Computed values

1. L12 trinickel silicide: r²SCAN-L unit cell volume 42.30 Å³, number of formula units Z 1
2. Cu2CdPbS4 (No. 99): rev-vdW-DF2 conventional cell volume 170.9 Å³, number of atoms in the cell 8, volume per atom 21.37 Å³